Compound; Symmetry; Functional; Onset of direct absorption at 1 per μm [eV]; Computed onset above band gap [eV]; Onset of direct absorption at 10 per μm [eV]; Direct absorption at 589 nm [per μm]; Efficiency of an ideal solar cell 0.5 μm thick by direct absorption [%]
triclinic C6H10N4O8S2Zn; #2; r2SCAN+rVV10 shifted to the HSE06 gap; 6.24; 0.05; 6.30; 0.00; 0.0
K17Fe5O16; Cm; r2SCAN+U shifted to the HSE06 gap; 3.53; 0.15; 4.65; 0.00; 1.0